First-principles data

We ran DFT-r2SCAN on TiSrTeO6 in P-31c and found that its minimum tellurium–oxygen bond distance d_min is 1.93 Å, its minimum titanium–oxygen bond distance d_min is 1.97 Å and its minimum strontium–oxygen bond distance d_min is 2.55 Å.
We ran DFT-r2SCAN on In2Ni4Sr3 in C2/m and found that its minimum nickel–indium bond distance d_min is 2.56 Å, its minimum Ni–Ni interatomic distance is 2.58 Å and its minimum strontium–nickel bond distance d_min is 2.97 Å.
We ran DFT-r2SCAN on Bi2RbF8 in C2/m and found that its minimum bismuth–fluorine bond distance d_min is 2.27 Å and its minimum rubidium–fluorine bond distance d_min is 2.93 Å.
When CoCeLi2F8 in Cmmm is calculated with r2SCAN+U, the minimum lithium–fluorine bond distance d_min is 1.91 Å, the minimum cobalt–fluorine bond distance d_min is 1.96 Å and the minimum cerium–fluorine bond distance d_min is 2.10 Å.
When SrOsTeO6 in P312 is calculated with DFT-r2SCAN, the minimum osmium–oxygen bond distance d_min is 1.98 Å, the minimum tellurium–oxygen bond distance d_min is 2.00 Å and the minimum strontium–oxygen bond distance d_min is 2.53 Å.
We ran DFT-r2SCAN on Ga2VZr6 in P-62m and found that its minimum zirconium–vanadium bond distance d_min is 2.70 Å and its minimum zirconium–gallium bond distance d_min is 2.82 Å.
We ran r2SCAN+rVV10 on C3H7NO4 in Pna21 and found that its minimum hydrogen–oxygen bond distance d_min is 0.98 Å, its minimum carbon–hydrogen bond distance d_min is 1.09 Å and its minimum oxygen–nitrogen bond distance d_min is 1.22 Å.